{"compound": "PdZnO2 (palladium zinc oxide)", "space_group": "#166", "system": "+3.6% [1-100]/[0001] shear strain", "method": "PBEsol+DMFT", "γ [mJ/(mol K²)]": 6.752}
{"compound": "Co-Ga compound CoGa2", "space_group": "#139", "system": "(100)-oriented surface, 4.0 Å thin film", "method": "PBEsol+DMFT", "γ [mJ/(mol K²)]": 7.095}
{"compound": "Ni5SnB", "space_group": "P4/mmm", "method": "r2SCAN meta-GGA", "ΔE_hull [meV atom⁻¹]": 97, "energy of cohesion [eV atom⁻¹]": 4.81, "DOS(EF) [per eV per atom]": 0.66, "unrenormalized Sommerfeld coefficient γ0 [mJ/(mol K²)]": 10.92, "density [g/cm3]": 8.99, "formation energy E_f calculated with spin–orbit coupling (SOC) [eV atom⁻¹]": -0.134}
{"compound": "TbIrGe2 (terbium iridium germanide)", "space_group": "#71", "method": "r2SCAN meta-GGA", "remark": "4f levels left out", "ΔE_hull [meV atom⁻¹]": 0.0, "DOS(EF) [per eV per atom]": 0.29, "unrenormalized Sommerfeld coefficient γ0 [mJ/(mol K²)]": 2.68, "density [g/cm3]": 10.87, "formation energy E_f calculated with spin–orbit coupling (SOC) [eV atom⁻¹]": -0.884}
{"compound": "Sc-Pd-Ag compound Sc2PdAg", "space_group": "#225", "method": "PBEsol+DMFT", "γ [mJ/(mol K²)]": 7.372}
{"compound": "Mg2B (magnesium boride)", "space_group": "#164", "method": "r2SCAN meta-GGA", "ΔE_hull [meV atom⁻¹]": 22, "energy of cohesion [eV atom⁻¹]": 3.27, "DOS(EF) [per eV per atom]": 0.26, "unrenormalized Sommerfeld coefficient γ0 [mJ/(mol K²)]": 1.86, "density [g/cm3]": 2.08}
{"compound": "AgGe2As3", "space_group": "#9", "method": "r2SCAN meta-GGA", "heat capacity Cv at 50 K [J/(mol K)]": 50.4, "heat capacity Cv at 100 K [J/(mol K)]": 97.2, "heat capacity Cv at 200 K [J/(mol K)]": 132.0, "heat capacity Cv at 298 K [J/(mol K)]": 141.0, "heat capacity Cv at 600 K [J/(mol K)]": 147.6, "heat capacity Cv at 1000 K [J/(mol K)]": 148.8}
{"compound": "Ti-Cr-Rh compound Ti5CrRh4", "space_group": "#123", "system": "(110)-oriented surface, 4.2 Å thin film", "method": "PBEsol+DMFT", "γ [mJ/(mol K²)]": 38.88}
{"compound": "La2Rh3GaGe4 (lanthanum rhodium gallium germanide)", "space_group": "#115", "method": "r2SCAN meta-GGA", "ΔE_hull [meV atom⁻¹]": 57, "energy of cohesion [eV atom⁻¹]": 5.09, "DOS(EF) [per eV per atom]": 0.53, "unrenormalized Sommerfeld coefficient γ0 [mJ/(mol K²)]": 12.4, "density [g/cm3]": 8.27}
{"compound": "Mg-W-Pd compound Mg3WPd12", "space_group": "#123", "method": "r2SCAN meta-GGA", "ΔE_hull [meV atom⁻¹]": 15, "energy of cohesion [eV atom⁻¹]": 4.27, "DOS(EF) [per eV per atom]": 0.67, "unrenormalized Sommerfeld coefficient γ0 [mJ/(mol K²)]": 25.3, "density [g/cm3]": 10.53, "formation energy E_f calculated with spin–orbit coupling (SOC) [eV atom⁻¹]": -0.368}
{"compound": "Ni-Pd-Cu-Ga compound NiPdCuGa", "space_group": "#119", "method": "r2SCAN meta-GGA", "ΔE_hull [meV atom⁻¹]": 39, "energy of cohesion [eV atom⁻¹]": 4.21, "DOS(EF) [per eV per atom]": 0.27, "unrenormalized Sommerfeld coefficient γ0 [mJ/(mol K²)]": 2.56, "density [g/cm3]": 9.85}
{"compound": "Y-Mg-Rh compound Y3Mg4Rh4", "space_group": "#71", "method": "r2SCAN meta-GGA", "ΔE_hull [meV atom⁻¹]": 80, "energy of cohesion [eV atom⁻¹]": 4.28, "DOS(EF) [per eV per atom]": 0.38, "unrenormalized Sommerfeld coefficient γ0 [mJ/(mol K²)]": 9.9, "density [g/cm3]": 5.85}
{"compound": "YFeGe3 (yttrium iron germanide)", "space_group": "#107", "method": "r2SCAN meta-GGA", "ΔE_hull [meV atom⁻¹]": 97, "energy of cohesion [eV atom⁻¹]": 4.43, "DOS(EF) [per eV per atom]": 0.41, "unrenormalized Sommerfeld coefficient γ0 [mJ/(mol K²)]": 4.80, "density [g/cm3]": 6.79}
{"compound": "NaTa3O8 (sodium tantalum oxide)", "space_group": "#72", "method": "r2SCAN meta-GGA", "phonon entropy Sph(50 K) [J/(mol K)]": 16, "phonon entropy Sph(100 K) [J/(mol K)]": 60, "phonon entropy Sph(200 K) [J/(mol K)]": 154, "phonon entropy Sph(298 K) [J/(mol K)]": 235, "phonon entropy Sph(600 K) [J/(mol K)]": 412, "phonon entropy Sph(1000 K) [J/(mol K)]": 556}
{"compound": "Au2Al", "method": "r2SCAN meta-GGA", "ΔV/V on formation from the elements [%]": -3.06, "formation enthalpy [kJ/mol]": -92.1, "energy above the convex hull of competing phases [kJ/mol]": -3.0}
{"compound": "Sr2CaO3", "space_group": "P-3m1", "method": "PET-OMAD-S (machine-learned potential)", "lowest optical phonon frequency at Γ (imaginary shown as negative) [1/cm]": 95.32, "average linear thermal expansion coefficient at 300 K [×10⁻⁶ K⁻¹]": 14.52, "linear thermal expansivity normal to the c-axis at 300 K [×10⁻⁶ K⁻¹]": 11.63, "linear thermal expansion coefficient parallel to the c axis at 300 K [×10⁻⁶ K⁻¹]": 20.29, "average Grüneisen parameter at 300 K": 1.760, "molar heat capacity at constant pressure and 300 K [J/(mol K)]": 136.32}